{"formula": "monoclinic ordered Co₃Al₂.₅Ga₁.₅", "sg": "Pm", "case": "ordering with Pm symmetry, 50% of pairs unlike", "xc": "DFT (LDA)", "remark": "doubtful: it includes the strain energy of another functional's geometry", "ΔE relative to the Pm ordered structure (75% unlike pairs) [meV per atom]": 1.855}